Computed values

Au2P2Se3S (space group P1); HSE06+D3(BJ); energy of mixing ΔE_mix (reference states: AuPS2 and AuPSe2, both in space group Cm): 11.37 meV per atom